First-principles data

Calculations on Sc3GaO6 [Cmc2_1] with DFT-HSE06 yield a high-frequency dielectric constant ε_∞ of 4.06, a refr. index of 2.01, a birefringence of 0.048, a reflectance in the transparent region below the gap of 0.113 and an electronic polarizability α_e of 13.3 Å³ per formula unit.
Calculations on ZnIn30MoO32 [P4mm] with DFT-HSE06 yield a calculated band gap E_g of 1.07 eV.
Calculations on MgNb2Rh3Bi3 [Cc] with DFT-r2SCAN yield a shear modulus of 51.3 GPa, a Young's modulus of 136 GPa, a Poisson's ratio of 0.33, a theoretical density of 10.1 g cm⁻³, a bulk modulus B of 131 GPa and an A_U of 0.01.
Calculations on Sr4CuRu3O12 [I4/mmm] with r²SCAN+U yield a magnetization M of 0.00 μ_B/atom.
With DFT-HSE06, we obtain for barium oxide [P4_2/mnm] a volume of 27.1 Å3/atom.
With DFT-r2SCAN, we obtain for LiScGe2O6 [P2_1/c] a calculated direct gap E_g^dir of 4.53 eV.
Calculations on the (0001) surface of RhCu3Ga3 [P63/m] (8.2 Å film) with DFT-HSE06 (remark: doubtful: it includes the strain energy of another functional's geometry) yield a surface energy of 1.00 J/m².
With DFT-r2SCAN, we obtain for AgCdO2 [C2/m] a stiffness coefficient c11 of 170 GPa, a stiffness coefficient c12 of 111 GPa, a stiffness coefficient c13 of 102 GPa, a stiffness coefficient c22 of 192 GPa, a stiffness coefficient c23 of 103 GPa and a stiffness coefficient c33 of 158 GPa.
Calculations on a Si self-interstitial in magnesium orthosilicate [Cmc2_1] with r²SCAN with HSE06 band edges (remark: further charges may be stable) yield a trap level E_t − E_v (4+/2+) of 2.77 eV, a trap depth E_c − E_t (4+/2+) of 3.97 eV, a trap level E_t − E_v (2+/0) of 4.84 eV and a trap depth E_c − E_t (2+/0) of 1.90 eV.
Calculations on C4H6N2Te2Ge [Pmmn] with DFT (LDA) (remark: doubtful: it includes the strain energy of another functional's geometry) yield a formation energy from the elements of 0.15 eV/atom.
Calculations on In7AlP8 [F-43m] with Boltzmann equation in r²SCAN+rVV10 yield a lattice thermal conductivity anisotropy ratio κ_max/κ_min at 300 K (BTE, r2SCAN) of 1.00, a minimum principal component of κ_ph(300 K) from the BTE at the r²SCAN level of 35.41 W/(m·K), an average relative linewidth ⟨Γ/ω⟩ at 300 K from the r2SCAN phonon Boltzmann equation of 0.40 % and a mean phonon thermal conductivity κ_ph at 300 K calculated using r2SCAN with van der Waals corrections of 35.4 W/(m·K).
Calculations on Mg3NbRh4 [Pmmm] with DFT-r2SCAN yield a bulk elastic modulus of 143 GPa.